Calculated properties

We ran GGA-PBEsol on KNaBeGeCl6 in R3 and found that its unit cell volume (hexagonal axes, 30 atoms) is 821.5 Å³ and its volume per atom is 27.38 Å³.
We ran SevenNet-l3i5 (machine-learned potential) on Li4CaN2 in I41/amd and found that its unit cell volume (Z = 4) is 364.5 Å³.
When RuGe in F-43m is calculated with GGA-PBE, the unit cell volume is 166.1 Å³ and the number of atoms in the cell is 8.
When Si3P4 in I-42m is calculated with r²SCAN, the unit cell volume (Z = 2) is 266.4 Å³ and the volume per atom is 19.03 Å³.